Computed values

Zr-for-Ti substitution at the C49-TiSi2(021)//Si(110) interface, 1.19×10¹⁴ per cm² by r²SCAN (remark: the contact is strongly strained; an idealized interface; this method failed its lab check) -> E_seg (bulk C49-TiSi2 → interface) -0.64 eV